Simulation summary

PtTiS4 (P-3m1) | r2SCAN+rVV10 | volume of the conventional unit cell 115.8 Å³ | number of atoms in the cell 6
CsKAl2Pb2 (P4mm) | SCAN+rVV10 | volume of the conventional unit cell (6 atoms) 200.8 Å³
BaCaSn (Pnma) | PET-OMat-S (machine-learned potential) | volume of the conventional unit cell (Z = 4) 462.0 Å³ | volume per atom 38.50 Å³
Ag6CuSe4 (I-42m) | r2SCAN | volume of the conventional unit cell (22 atoms) 437.1 Å³
W3Ni (Pm-3n) | r2SCAN | volume of the conventional unit cell 117.4 Å³ | number of atoms in the cell 8
NdY2ZrCr6Mn2Al6C6 (Cm) | r2SCAN | volume of the conventional unit cell (48 atoms) 661.9 Å³
LiSe2 (P21/c) | PBEsol | volume of the conventional unit cell 272.8 Å³ | number of formula units Z 4
IrZn2Sb (Cmc21) | r2SCAN+rVV10 | volume of the conventional unit cell 548.8 Å³ | number of atoms in the cell 32
ZnCl2 (R-3m) | PBE+D3(BJ) | volume of the conventional unit cell (hexagonal axes, Z = 3) 192.4 Å³
ordered CdS0.5Se0.5 (Pmn21) | PBE+D3(BJ) | volume of the conventional unit cell 217.9 Å³ | number of atoms in the cell 8
HfGaAl2 (P4/mmm) | HSE06 | volume of the conventional unit cell 67.58 Å³ | number of atoms in the cell 4
Hf2TiVO8 (C222) | LDA | volume of the conventional unit cell 290.5 Å³ | number of formula units Z 2 | volume per atom 12.11 Å³
Ba2Ag4BiAs3 (P-4m2) | PBEsol | volume of the conventional unit cell (10 atoms) 238.3 Å³ | volume per atom 23.83 Å³
Re2N (P63/mmc) | r2SCAN | volume of the conventional unit cell 68.47 Å³ | number of atoms in the cell 6
NaLuO2 (R-3m) | r2SCAN | volume of the conventional unit cell (hexagonal axes, Z = 3) 157.2 Å³ | volume per atom 13.10 Å³
Ti2Ta2NbNi5 (P4/mmm) | SevenNet-0 (machine-learned potential) | volume of the conventional unit cell 139.8 Å³ | number of atoms in the cell 10 | volume per atom 13.98 Å³
K8Sn3SiO12 (Pm) | PBEsol | volume of the conventional unit cell 397.8 Å³ | number of atoms in the cell 24 | volume per atom 16.58 Å³
Zr5C2N3 (C2/m) | PBEsol | volume of the conventional unit cell (Z = 2) 243.3 Å³ | volume per atom 12.17 Å³
IrNi3Ge2Si2 (Pm) | PBE | volume of the conventional unit cell (8 atoms) 109.2 Å³
Ir4AlIn2Sn3 (P2/m) | HISS | volume of the conventional unit cell (Z = 1) 182.9 Å³
NbAl (P213) | SevenNet-l3i5 (machine-learned potential) | volume of the conventional unit cell (Z = 4) 142.5 Å³
HfZrSe3S (P3m1) | HSE06 | volume of the conventional unit cell (6 atoms) 165.8 Å³
CoNi4Pd (P4/mmm) | PBEsol | volume of the conventional unit cell 67.00 Å³ | number of formula units Z 1
Cu2(PO4)F (C2/c) | r2SCAN+U+rVV10 | volume of the conventional unit cell 682.2 Å³ | number of atoms in the cell 64
BiYF6 (Fm-3m) | LDA | volume of the conventional unit cell (Z = 4) 666.0 Å³
Ca2Rh2Hg (Immm) | r2SCAN | volume of the conventional unit cell 214.4 Å³ | number of atoms in the cell 10
HfZrTi2O8 (I-4m2) | SevenNet-0 (machine-learned potential) | volume of the conventional unit cell 301.6 Å³ | number of atoms in the cell 24 | volume per atom 12.57 Å³
HfZr2Bi3 (Cmcm) | r2SCAN | volume of the conventional unit cell 602.4 Å³ | number of atoms in the cell 24
BaSrTiSnO6 (F-43m) | MACE-MPA-0 (machine-learned potential) | volume of the conventional unit cell (Z = 4) 535.2 Å³
GeH2Br2 (C2/c) | rVV10 | volume of the conventional unit cell (40 atoms) 870.3 Å³ | volume per atom 21.76 Å³
ordered Ga0.25Al0.75As (P3m1) | PBEsol | volume of the conventional unit cell (8 atoms) 182.3 Å³
TaWAl6 (P-6m2) | EAM (force field) | volume of the conventional unit cell (Z = 1) 135.0 Å³ | volume per atom 16.87 Å³